DFT results

Calculations on tetragonal Y5ZrCu4 [P4/mmm] with DFT (r2SCAN) yield an energy above hull of 51 meV/atom, a cohesive energy of 4.33 eV/atom, a states at Fermi level of 0.64 per eV per atom, an unenhanced Sommerfeld coefficient of 15.0 mJ/(mol K²) and a density of 5.93 g/cm³.
Calculations on tetragonal ordered BaPd2Sb1.5P0.5 [P-4m2] with DFT (r2SCAN) yield an energy above hull of 50 meV/atom, a cohesive energy of 3.97 eV/atom, a states at Fermi level of 0.54 per eV per atom, an unenhanced Sommerfeld coefficient of 6.35 mJ/(mol K²), a density of 7.78 g/cm³ and a formation energy with spin-orbit coupling of -0.822 eV/atom.
Calculations on tetragonal WNi12Al3 [P4/mmm] with DFT (r2SCAN) yield an energy above hull of 1 meV/atom, a cohesive energy of 5.00 eV/atom, a states at Fermi level of 0.35 per eV per atom, an unenhanced Sommerfeld coefficient of 13.3 mJ/(mol K²), a density of 9.05 g/cm³ and a formation energy with spin-orbit coupling of -0.340 eV/atom.
Calculations on Sc3Zn4Ge2 [P-62m] with DFT (r2SCAN) yield an energy above hull of 0.0 meV/atom, a cohesive energy of 3.48 eV/atom, a states at Fermi level of 0.39 per eV per atom, an unenhanced Sommerfeld coefficient of 8.37 mJ/(mol K²) and a density of 5.93 g/cm³.
With DFT (r2SCAN), we obtain for tetragonal Y4ScRu5 [P4/mmm] an energy above hull of 46 meV/atom, a cohesive energy of 5.52 eV/atom, a states at Fermi level of 0.69 per eV per atom, an unenhanced Sommerfeld coefficient of 16.2 mJ/(mol K²) and a density of 7.98 g/cm³.
Calculations on hexagonal YbPtP [P-6m2] with DFT (r2SCAN) yield an energy above hull of 12 meV/atom, a cohesive energy of 5.06 eV/atom, a states at Fermi level of 1.34 per eV per atom, an unenhanced Sommerfeld coefficient of 9.45 mJ/(mol K²), a density of 11.56 g/cm³ and a formation energy with spin-orbit coupling of -1.368 eV/atom.
Calculations on orthorhombic MgFe6Ge6 [Immm] with DFT (r2SCAN) yield an energy above hull of 29 meV/atom, a cohesive energy of 4.13 eV/atom, a states at Fermi level of 0.27 per eV per atom, an unenhanced Sommerfeld coefficient of 8.2 mJ/(mol K²) and a density of 7.33 g/cm³. Experimentally, MgFe6Ge6 (P6/mmm) has a density of 7.3 g/cm³.
Calculations on cubic Ba4MnSb3O12 [Im-3m] with r2SCAN+U yield an energy above hull of 25 meV/atom, a states at Fermi level of 0.07 per eV per atom, an unenhanced Sommerfeld coefficient of 3.4 mJ/(mol K²), a density of 6.73 g/cm³ and a formation energy with spin-orbit coupling of -2.418 eV/atom.
With DFT (r2SCAN), we obtain for orthorhombic Y2Co3Ga5 [Ibam] an energy above hull of 44 meV/atom, a cohesive energy of 4.12 eV/atom, a states at Fermi level of 0.37 per eV per atom, an unenhanced Sommerfeld coefficient of 8.6 mJ/(mol K²) and a density of 7.18 g/cm³.
Calculations on Mo4MnSi3 [I4/mcm] with DFT (r2SCAN) yield an energy above hull of 0.0 meV/atom, a cohesive energy of 5.38 eV/atom, a states at Fermi level of 0.42 per eV per atom, an unenhanced Sommerfeld coefficient of 7.92 mJ/(mol K²) and a density of 7.86 g/cm³.
Calculations on Er12Re5C15 [P-62m] with DFT (r2SCAN) yield an energy above hull of 31 meV/atom, a states at Fermi level of 0.19 per eV per atom, an unenhanced Sommerfeld coefficient of 14.7 mJ/(mol K²), a density of 10.55 g/cm³, a net moment without 4f moments of 0.67 μB per formula unit and a formation energy with spin-orbit coupling of -0.529 eV/atom.
Calculations on CrFe3Ir4 [I4/mmm] with DFT (r2SCAN) yield an energy above hull of 32 meV/atom, a cohesive energy of 5.93 eV/atom, a states at Fermi level of 0.59 per eV per atom, an unenhanced Sommerfeld coefficient of 11.20 mJ/(mol K²), a density of 15.38 g/cm³ and a formation energy with spin-orbit coupling of -0.180 eV/atom.
Calculations on Pd6BiSb2 [P-62m] with DFT (r2SCAN) yield an energy above hull of 92 meV/atom, a cohesive energy of 3.88 eV/atom, a states at Fermi level of 0.61 per eV per atom, an unenhanced Sommerfeld coefficient of 12.87 mJ/(mol K²), a density of 11.27 g/cm³ and a formation energy with spin-orbit coupling of -0.299 eV/atom.
Calculations on CuAg7Zn4 [P-1] with DFT (r2SCAN) yield an energy above hull of 42 meV/atom, a cohesive energy of 2.50 eV/atom, a states at Fermi level of 0.25 per eV per atom, an unenhanced Sommerfeld coefficient of 7.1 mJ/(mol K²) and a density of 9.53 g/cm³.
With DFT (r2SCAN), we obtain for Ta2RhPd6 [C2/m] an energy above hull of 56 meV/atom, a cohesive energy of 5.53 eV/atom, a states at Fermi level of 0.50 per eV per atom, an unenhanced Sommerfeld coefficient of 10.53 mJ/(mol K²), a density of 13.41 g/cm³ and a formation energy with spin-orbit coupling of -0.423 eV/atom.
With DFT (r2SCAN), we obtain for tetragonal ScIr4CuGa2 [P4/mmm] an energy above hull of 25 meV/atom, a cohesive energy of 5.81 eV/atom, a states at Fermi level of 0.30 per eV per atom, an unenhanced Sommerfeld coefficient of 5.68 mJ/(mol K²), a density of 14.95 g/cm³ and a formation energy with spin-orbit coupling of -0.520 eV/atom.
Calculations on trigonal LaY3Al8 [P3m1] with DFT (r2SCAN) yield an energy above hull of 28 meV/atom, a cohesive energy of 4.30 eV/atom, a states at Fermi level of 0.54 per eV per atom, an unenhanced Sommerfeld coefficient of 15.4 mJ/(mol K²) and a density of 4.13 g/cm³.
With DFT (r2SCAN), we obtain for tetragonal Hf3FeRu4 [P4/mmm] an energy above hull of 36 meV/atom, a cohesive energy of 6.73 eV/atom, a states at Fermi level of 0.25 per eV per atom, an unenhanced Sommerfeld coefficient of 4.72 mJ/(mol K²), a density of 12.93 g/cm³ and a formation energy with spin-orbit coupling of -0.620 eV/atom.
With DFT (r2SCAN), we obtain for tetragonal La5ZnGe2 [I4/mcm] an energy above hull of 70 meV/atom, a cohesive energy of 4.20 eV/atom, a states at Fermi level of 0.77 per eV per atom, an unenhanced Sommerfeld coefficient of 14.56 mJ/(mol K²) and a density of 6.40 g/cm³.
With DFT (r2SCAN), we obtain for hexagonal TiMnGe [P-62m] an energy above hull of 0.0 meV/atom, a cohesive energy of 4.51 eV/atom, a states at Fermi level of 0.36 per eV per atom, an unenhanced Sommerfeld coefficient of 2.52 mJ/(mol K²) and a density of 6.36 g/cm³.
Calculations on trigonal YMgCu2Ge2 [P-3m1] with DFT (r2SCAN) yield an energy above hull of 21 meV/atom, a cohesive energy of 4.07 eV/atom, a states at Fermi level of 0.33 per eV per atom, an unenhanced Sommerfeld coefficient of 4.62 mJ/(mol K²) and a density of 6.23 g/cm³.
Calculations on tetragonal Ba2In2Sn5 [P4/mmm] with DFT (r2SCAN) yield an energy above hull of 114 meV/atom, a cohesive energy of 3.17 eV/atom, a states at Fermi level of 0.50 per eV per atom, an unenhanced Sommerfeld coefficient of 10.62 mJ/(mol K²), a density of 6.51 g/cm³ and a formation energy with spin-orbit coupling of -0.378 eV/atom.
With DFT (r2SCAN), we obtain for rhombohedral Ti3NbFe8 [R3m] an energy above hull of 5 meV/atom, a cohesive energy of 4.98 eV/atom, a states at Fermi level of 0.66 per eV per atom, an unenhanced Sommerfeld coefficient of 18.6 mJ/(mol K²) and a density of 7.09 g/cm³.
With DFT (r2SCAN), we obtain for trigonal MnFe5Ge3 [P-31m] an energy above hull of 106 meV/atom, a cohesive energy of 4.23 eV/atom, a states at Fermi level of 0.60 per eV per atom, an unenhanced Sommerfeld coefficient of 12.78 mJ/(mol K²) and a density of 8.10 g/cm³.
Calculations on cubic ScMnZn4 [F-43m] with DFT (r2SCAN) yield an energy above hull of 24 meV/atom, a cohesive energy of 2.44 eV/atom, a states at Fermi level of 0.43 per eV per atom, an unenhanced Sommerfeld coefficient of 6.12 mJ/(mol K²) and a density of 6.52 g/cm³.
Calculations on tetragonal VRh2Au2 [I4/mmm] with DFT (r2SCAN) yield an energy above hull of 78 meV/atom, a cohesive energy of 4.66 eV/atom, a states at Fermi level of 0.67 per eV per atom, an unenhanced Sommerfeld coefficient of 7.90 mJ/(mol K²), a density of 14.21 g/cm³ and a formation energy with spin-orbit coupling of -0.188 eV/atom.
With DFT (r2SCAN), we obtain for monoclinic CuCoS4 [P2/m] an energy above hull of 44 meV/atom, a cohesive energy of 3.71 eV/atom, a states at Fermi level of 0.40 per eV per atom, an unenhanced Sommerfeld coefficient of 5.64 mJ/(mol K²) and a density of 4.50 g/cm³.
Calculations on Ti2GeSi3 [Pmmn] with DFT (r2SCAN) yield an energy above hull of 38 meV/atom, a cohesive energy of 5.04 eV/atom, a states at Fermi level of 0.22 per eV per atom, an unenhanced Sommerfeld coefficient of 3.06 mJ/(mol K²) and a density of 4.77 g/cm³.
With DFT (r2SCAN), we obtain for tetragonal ScZr4 [I4/m] an energy above hull of 82 meV/atom, a cohesive energy of 5.29 eV/atom, a states at Fermi level of 1.47 per eV per atom, an unenhanced Sommerfeld coefficient of 17.40 mJ/(mol K²) and a density of 5.82 g/cm³.
With DFT (r2SCAN), we obtain for rhombohedral BaMg2In4Al [R-3m] an energy above hull of 131 meV/atom, a cohesive energy of 2.55 eV/atom, a states at Fermi level of 0.39 per eV per atom, an unenhanced Sommerfeld coefficient of 7.44 mJ/(mol K²) and a density of 5.12 g/cm³.
Calculations on hexagonal Pt2Zn3Ge2 [P6_3/mmc] with DFT (r2SCAN) yield an energy above hull of 53 meV/atom, a cohesive energy of 3.71 eV/atom, a states at Fermi level of 0.25 per eV per atom, an unenhanced Sommerfeld coefficient of 4.13 mJ/(mol K²), a density of 10.5 g/cm³ and a formation energy with spin-orbit coupling of -0.341 eV/atom.
With r2SCAN+rVV10, we obtain for cubic Yb2CdSe4 [Fd-3m] an energy above hull of 66 meV/atom, a cohesive energy of 3.90 eV/atom, a states at Fermi level of 0.52 per eV per atom, an unenhanced Sommerfeld coefficient of 8.54 mJ/(mol K²), a density of 6.64 g/cm³ and a formation energy with spin-orbit coupling of -1.548 eV/atom. In experiments on it, the density is 6.71 g/cm³ (spinel, X-ray density).